Compound; Space group; Case; Functional; Remark; Result; measured
ScCoP; Pnma, #62; neutral H_i defect, 24-atom cell, from the pure elements; MACE-MPA-0 (machine-learned potential); -; E_form 0.21 eV; -
I-42d CdSnP2(110) on F-43m CuBr(110); -; -; r²SCAN+rVV10 with HSE06 band edges; not checked against measurements; "VBM of the film relative to the substrate 0.21 eV; CBM of the film relative to the substrate -0.78 eV"; -
PtSn/Si(001) stack; -; -; r²SCAN; -; interfacial energy per unit area (γ_int) 0.51 J/m2; -
LuTaP2; P63/mmc, #194; -; SevenNet-0 (machine-learned potential); -; K_0 121 GPa; -
VSe5; Cmcm, #63; compare: elements; DFT-LDA; -; LDA-calculated energy gap 0.00 eV; -
Ca2MgRh4As3; P-4m2, #115; -; r²SCAN; -; "unsigned quadrupole coupling constant (QCC) of Mg 0.911 MHz; highest Mg NQR frequency 0.273 MHz"; -
La2CrO6; C2/c, #15; at 300 K; r²SCAN; -; heat capacity at constant volume (C_v) 2.27 MJ/(m³ K); -
VSn2; Fddd, #70; -; r²SCAN; -; "L* value 79; color coordinate a* 0.00; b* coordinate in CIELAB colour space -1; CIE 1976 a,b chroma 1"; -
K2LiGaF6; Fm-3m, #225; -; r²SCAN; -; "first-neighbor distance r(Ga–F) 1.90 Å; first-neighbor distance r(Li–F) 2.06 Å; first-neighbor distance r(K–F) 2.80 Å"; -
SrLaSn6; R-3m, #166; -; r²SCAN; -; total DOS at the Fermi energy calculated with SOC 0.52 per eV per atom; -
BaAu2; P6/mmm, #191; -; r²SCAN; -; "resistivity at room temperature with current parallel to a 16 uOhm cm; resistivity parallel to c at room temperature 32 uOhm cm"; -
CuTi4Al5; P4/mmm, #123; +2.25% shear strain between [001] and [110]; optB88-vdW; -; average DOS within approximately ±0.2 eV of the Fermi level 0.736 states/eV per atom; -
MoSeTe on WSeS; -; -; r²SCAN+rVV10 with HSE06 band edges; this method failed a lab check: barrier for holes; VBM of the bottom layer relative to the top layer -0.844 eV; -
AcBrClF; R3m; at 300 K; r²SCAN+rVV10; -; "third- to second-order force ratio F_3/F_2 in percent at classical thermal displacements 18; four-phonon share of heat-carrying phonon scattering in per cent 14; wave-like tunneling share of κ_L in percent 2"; -
SrLaZn10; Pmmm, #47; -; r²SCAN; -; K_0 72 GPa; -
Co2Cu2Al; I4/mmm, #139; (001) facet, 14.2 Å film; HSE; -; computed E_gap 0.00 eV; -
Y4As2TeSe; P2/m; (111) surface, ending in Y4As2TeSe over Y4As2TeSe; r²SCAN+rVV10; -; "outward displacement of the outermost As atoms relative to the slab centre 0.08 Å; outward displacement of the outermost Te atoms relative to the slab centre 0.34 Å; outward displacement of the outermost Se atoms relative to the slab centre 0.01 Å"; -
dittmarite-type NH4CoPO4·H2O; -; (110) facet, H-terminated, with a half-occupied layer of H, O and O beneath; r²SCAN+U+rVV10; -; computed energy gap at the surface 3.43 eV; -
ScTiSi; P-62m, #189; -; r²SCAN; -; "maximum local magnetic moment 0.48 μB; saturation magnetization 0.23 T; magnitude of the spin polarisation P at the Fermi energy 37 %; ferromagnetic stabilization energy relative to the lowest competing magnetic order 5 meV per magnetic atom"; -
ZnMnSnO4; P4122, #91; -; r²SCAN+U; -; "m_h (∥ ab) 8.0 mₑ; hole effective mass along the c axis 4.9 mₑ"; -
Zr3Mo3C4; C2, #5; -; GGA-PBEsol; -; "average DOS within approximately ±0.2 eV of the Fermi level 0.535 states/eV per atom; Voigt–Reuss–Hill shear modulus 119.6 GPa; modulus of elasticity (Hill average) 308.4 GPa; Poisson's ratio from the Hill-averaged bulk and shear moduli 0.289; longitudinal wave speed c_L in a polycrystal 7.206 km/s; isotropic aggregate V_S 3.926 km/s"; -
PtAg3; Pm-3m; at 8 GPa; r²SCAN; without LO-TO splitting; ω_max(Γ) 201 1/cm; -
V4AlSiC2; P-6m2, #187; -; r²SCAN; -; "G-modulus 134 GPa; modulus of elasticity in tension 328 GPa"; -
CeCoGa; C2/m, #12; -; r²SCAN; -; formation energy per atom -0.52 eV/atom; -
Zn2PdO4; Imma; -; r²SCAN shifted to the HSE06 gap; -; "long-wavelength index of refraction 2.42; high-frequency relative permittivity 5.85; real part of the complex refractive index at 589 nm 2.61; long-wavelength refractive-index anisotropy 0.119; birefringence value (Δn) at λ = 589 nm 0.126; photon energy hν at the 1 per micron onset of direct absorption 2.50 eV"; -
tetragonal barium acetylide; -; -; r²SCAN+rVV10; -; "density 3.92 g/cc; energy above the convex hull of competing phases 66 meV/atom; E_coh per atom 5.96 eV/atom"; density = 3.9 g/cm³ (X-ray density)
CsCrTe2; R3m, #160; -; WC; -; CBM effective mass 0.33 mₑ; -
FeSi-type RhSn; -; -; r²SCAN; -; "imaginary part of the interband dielectric function at 3 eV 13; imaginary part of the interband dielectric function at 5 eV 15"; -
SrFeP2O7; P21/c, #14; -; PBEsol, on the structure from r²SCAN+U, of the electrons alone, at long wavelengths; -; index of refraction (GGA-PBEsol) 1.827; -
CaMg3GeN4; Cm, #8; -; r²SCAN; -; "Ge 4s PDOS per atom integrated over occupied states 1.0; barycentre of the filled part of the Ge 4s band referenced to the valence band edge E_v -10.95 eV; Ge 4p PDOS per atom integrated over occupied states 1.3; barycentre of the filled part of the Ge 4p band referenced to the valence band edge E_v -4.28 eV; N 2p PDOS per atom integrated over occupied states 4.8; barycentre of the filled part of the N 2p band referenced to the valence band edge E_v -2.14 eV"; -
RuCu2Zn5; I4/mmm, #139; -; r²SCAN; -; "elastic tensor component C11 187 GPa; elastic tensor component C12 115 GPa; elastic tensor component C13 134 GPa; elastic tensor component C33 173 GPa; elastic tensor component C44 102 GPa; elastic tensor component C66 78.6 GPa"; -
PrBe13; Fm-3c, #226; -; r²SCAN; -; "absorption cross section per particle volume (C_abs/V) for a small sphere immersed in water, 400 to 700 nm 15 μm²/μm³; absorption cross section per particle volume (C_abs/V) for a small sphere immersed in water, 700 to 1350 nm 8.3 μm²/μm³"; -